DFT results

Sn3Si5 [P-4m2] was studied in DFT-LDA, where its cell volume V equals 195.7 Å³, its number of formula units Z equals 1 and its volume per atom equals 24.46 Å³.

Within BEEF-vdW, InB5P3As3 [Cm] is found to have a volume of the conventional unit cell (24 atoms) of 357.4 Å³.

KBe<sub>2</sub>CrF<sub>8</sub> [R-3] was studied in r2SCAN+U, where its unit-cell volume (hexagonal axes, 36 atoms) equals 452.2 Å³ and its volume per atom equals 12.56 Å³.

Within r²SCAN, HfFeZn<sub>11</sub> [C2/m] is found to have a unit cell volume (Z = 2) of 373.1 Å³.

Cu<sub>2</sub>CoBr<sub>4</sub> [I-42m] was studied in r2SCANh, where its volume of the conventional unit cell (Z = 2) equals 355.1 Å³.

B2 NiAl [Pm-3m] was studied in r²SCAN, where its volume of the conventional unit cell (Z = 1) equals 23.53 Å³.

Within GGA-PBEsol, NaGaS2 [I-42d] is found to have a unit cell volume of 364.4 Å³, a number of formula units Z of 4 and a volume per atom of 22.77 Å³.

Within MACE-MPA-0 (machine-learned potential), In<sub>2</sub>AlAs<sub>3</sub> [I-4m2] is found to have a unit cell volume (Z = 2) of 328.7 Å³.

LiNiAu6 [P4/mmm] was studied in r²SCAN, where its cell volume V (Z = 2) equals 257.4 Å³ and its volume per atom equals 16.09 Å³.

Within r²SCAN, InAl3N2As2 [P3m1] is found to have a unit-cell volume of 140.3 Å³, a number of atoms in the cell of 8 and a volume per atom of 17.53 Å³.

Within optB88-vdW, K<sub>7</sub>TaO<sub>6</sub> [R3] is found to have a unit cell volume (hexagonal axes, 42 atoms) of 752.6 Å³ and a volume per atom of 17.92 Å³.

Ag<sub>2</sub>HfGeO<sub>5</sub> [Pna2<sub>1</sub>] was studied in r²SCAN, where its conventional cell volume (72 atoms) equals 1001 Å³.

Within r²SCAN, Ti3Al2 [I4/mmm] is found to have a cell volume V of 164.8 Å³, a number of formula units Z of 2 and a volume per atom of 16.48 Å³.

Within PET-OMat-S (machine-learned potential), Ga4NPAs2 [Cm] is found to have a cell volume V (16 atoms) of 312.9 Å³ and a volume per atom of 19.56 Å³.

Within rigid-ion Morse (force field), Sn<sub>3</sub>SiO<sub>8</sub> [Cmmm] is found to have a unit cell volume (24 atoms) of 263.7 Å³.

Within rMS-RPBEl, ZnGeO<sub>3</sub> ilmenite is found to have a unit cell volume (hexagonal axes) of 306.6 Å³, a number of formula units Z of 6 and a volume per atom of 10.22 Å³.

Mg<sub>2</sub>ZnSe<sub>2</sub>Te [Immm] was studied in GGA-PBEsol, where its volume of the conventional unit cell equals 256.0 Å³ and its number of atoms in the cell equals 12.

Y<sub>3</sub>LuN<sub>2</sub>Bi<sub>2</sub> [Imma] was studied in r²SCAN, where its unit cell volume equals 739.0 Å³ and its number of formula units Z equals 4.

WRhPd<sub>6</sub> [P4/mmm] was studied in r²SCAN, where its cell volume V (Z = 1) equals 117.7 Å³ and its volume per atom equals 14.72 Å³.

Within r2SCAN+rVV10, FrFeTe<sub>2</sub> [Immm] is found to have a unit cell volume of 614.7 Å³ and a number of formula units Z of 4.

Within optB88-vdW, AgGaP<sub>2</sub>Se<sub>4</sub>S<sub>2</sub> [C2] is found to have a volume of the conventional unit cell (Z = 2) of 472.3 Å³.

Within GGA-PBEsol, MoMnFeGa [F-43m] is found to have a volume of the unit cell (16 atoms) of 194.5 Å³.

Ba2MgAgAl4 [C2/m] was studied in HSE, where its unit cell volume equals 457.8 Å³ and its number of formula units Z equals 2.

Within HSEsol, Be<sub>5</sub>Ga<sub>4</sub>B<sub>6</sub>S<sub>20</sub> [I-4] is found to have a cell volume V (Z = 2) of 1082 Å³ and a volume per atom of 15.45 Å³.

Within GGA-PBEsol, Cs<sub>2</sub>CuNbSe<sub>4</sub> [Fddd] is found to have a cell volume V of 2085 Å³, a number of atoms in the cell of 64 and a volume per atom of 32.58 Å³.

HfZrBr<sub>8</sub> [P2] was studied in PBE+D3(BJ), where its volume of the unit cell equals 323.3 Å³, its number of formula units Z equals 1 and its volume per atom equals 32.33 Å³.

Within BEEF-vdW, PtLi8 [I4/mmm] is found to have a cell volume V of 301.9 Å³ and a number of formula units Z of 2.

Within r2SCAN+rVV10, MgAlSbSe [R3m] is found to have a cell volume (hexagonal axes, 12 atoms) of 334.4 Å³.

Within GGA-PBEsol, CuGe<sub>2</sub>As<sub>3</sub> [Cc] is found to have a unit cell volume of 523.7 Å³ and a number of formula units Z of 4.

Within MACE-MPA-0 (machine-learned potential), Ba<sub>2</sub>NbSnO<sub>6</sub> [P4/mmm] is found to have a unit-cell volume of 147.7 Å³ and a number of atoms in the cell of 10.

Au4Al [I4/m] was studied in EAM (force field) (remark: doubtful: it relaxed to a cell whose proportions differ from the given one's by over 8%), where its unit-cell volume (10 atoms) equals 173.7 Å³.

Ag<sub>2</sub>TeBr<sub>6</sub> [R-3] was studied in r2SCAN+rVV10, where its unit cell volume (hexagonal axes, 27 atoms) equals 782.5 Å³.